Simulation summary

Q: What does r2SCAN meta-GGA give for GaAuAgCu in F-43m, no. 216?
A: The reflectance dip wavelength is 540 nm and the reflectivity at the dip wavelength is 30 %.

Q: What does r2SCAN meta-GGA give for ordered Mg0.5Zn0.5Au in I-4m2, no. 119?
A: The reflectance dip wavelength is 460 nm and the reflectivity at the dip wavelength is 66 %.

Q: What does r2SCAN meta-GGA give for Pt4Pd3Mo2 in C2/m, no. 12?
A: The reflectance dip wavelength is 700 nm and the reflectivity at the dip wavelength is 63 %.

Task: estimate the r2SCAN meta-GGA result for AlHf2Ge3 in Amm2, no. 38.
Answer: reflectance dip wavelength 650 nm and reflectivity at the dip wavelength 50 %

Task: estimate the r2SCAN meta-GGA result for CuRu2Sc3 in P4/mmm, no. 123.
Answer: reflectance dip wavelength 610 nm and reflectivity at the dip wavelength 44 %

Task: estimate the r2SCAN meta-GGA result for AlGaAu in P4/nmm, no. 129.
Answer: reflectance dip wavelength 530 nm and reflectivity at the dip wavelength 45 %

Task: estimate the r2SCAN meta-GGA result for Y2Al2Sn in P4/mbm.
Answer: reflectance dip wavelength 430 nm and reflectivity at the dip wavelength 49 %

Task: estimate the r2SCAN meta-GGA result for Y4Ru7Ge6 in Im-3m.
Answer: reflectance dip wavelength 480 nm and reflectivity at the dip wavelength 46 %

Task: estimate the r2SCAN meta-GGA result for AgPtMgY in F-43m, no. 216.
Answer: reflectance dip wavelength 420 nm and reflectivity at the dip wavelength 29 %

Task: estimate the r2SCAN+rVV10 result for BiIn2SbTe4 in P2/m.
Answer: reflectance dip wavelength 570 nm and reflectivity at the dip wavelength 62 %

Task: estimate the r2SCAN meta-GGA result for IrMn2Ti3 in P4/mmm, no. 123.
Answer: reflectance dip wavelength 510 nm and reflectivity at the dip wavelength 53 %

Task: estimate the r2SCAN+rVV10 result for ZrScTe4 in P2/m, no. 10.
Answer: reflectance dip wavelength 390 nm and reflectivity at the dip wavelength 25 %

Task: estimate the r2SCAN meta-GGA result for RuCrTi2 in P4/mmm, no. 123.
Answer: reflectance dip wavelength 510 nm and reflectivity at the dip wavelength 53 %

Task: estimate the r2SCAN meta-GGA result for Al7Zn2Y3 in R-3m, no. 166.
Answer: reflectance dip wavelength 400 nm and reflectivity at the dip wavelength 59 %

Q: What does r2SCAN meta-GGA give for GaCo4Ti in F-43m, no. 216?
A: The reflectance dip wavelength is 500 nm and the reflectivity at the dip wavelength is 55 %.

Task: estimate the r2SCAN+U+rVV10 result for MnHgF2 in R-3m, no. 166.
Answer: reflectance dip wavelength 440 nm and reflectivity at the dip wavelength 32 %

Q: What does r2SCAN meta-GGA give for Rh3Zr2Ca in P4/mmm, no. 123?
A: The reflectance dip wavelength is 480 nm and the reflectivity at the dip wavelength is 37 %.

Task: estimate the r2SCAN meta-GGA result for PtLa2Ge3 in Fmmm, no. 69.
Answer: reflectance dip wavelength 470 nm and reflectivity at the dip wavelength 44 %

Task: estimate the r2SCAN meta-GGA result for Pd3SrSi in P4/nmm, no. 129.
Answer: reflectance dip wavelength 440 nm and reflectivity at the dip wavelength 46 %

Q: What does r2SCAN meta-GGA give for Ga2MgSr4 in R-3m, no. 166?
A: The reflectance dip wavelength is 630 nm and the reflectivity at the dip wavelength is 48 %.

Task: estimate the r2SCAN meta-GGA result for PrPdPb in P-62m.
Answer: reflectance dip wavelength 560 nm and reflectivity at the dip wavelength 46 %

Task: estimate the r2SCAN meta-GGA result for Sn2InSr2 in P4/mnc, no. 128.
Answer: reflectance dip wavelength 560 nm and reflectivity at the dip wavelength 50 %

Q: What does r2SCAN meta-GGA give for GaInHf4P2 in P-6m2, no. 187?
A: The reflectance dip wavelength is 610 nm and the reflectivity at the dip wavelength is 49 %.

Task: estimate the r2SCAN meta-GGA result for EuPtGe in P213.
Answer: reflectance dip wavelength 700 nm and reflectivity at the dip wavelength 47 %

Q: What does r2SCAN meta-GGA give for Al2PtPdZr2 in P-6m2, no. 187?
A: The reflectance dip wavelength is 530 nm and the reflectivity at the dip wavelength is 49 %.

Q: What does r2SCAN meta-GGA give for Cu5NiMg6 in Immm, no. 71?
A: The reflectance dip wavelength is 670 nm and the reflectivity at the dip wavelength is 71 %.

Q: What does r2SCAN meta-GGA give for CoCrAs2 in P-3m1, no. 164?
A: The reflectance dip wavelength is 400 nm and the reflectivity at the dip wavelength is 38 %.

Q: What does r2SCAN meta-GGA give for CdHg2 in I4/mmm, no. 139?
A: The reflectance dip wavelength is 480 nm and the reflectivity at the dip wavelength is 63 %.

Q: What does r2SCAN meta-GGA give for LaSnGe in Cmcm?
A: The reflectance dip wavelength is 460 nm and the reflectivity at the dip wavelength is 46 %.

Q: What does r2SCAN meta-GGA give for Y4CSeS2 in P2/m, no. 10?
A: The reflectance dip wavelength is 400 nm and the reflectivity at the dip wavelength is 18 %.

Q: What does r2SCAN meta-GGA give for AgGe2SiP4 in Fmm2?
A: The reflectance dip wavelength is 650 nm and the reflectivity at the dip wavelength is 36 %.

Q: What does r2SCAN meta-GGA give for SnAgPt2 in Fm-3m, no. 225?
A: The reflectance dip wavelength is 460 nm and the reflectivity at the dip wavelength is 32 %.